Computed values

GaCu [P2₁3]
functional: DFT (r2SCAN)
cell volume V: 108.9 Å³
number of atoms in the cell: 8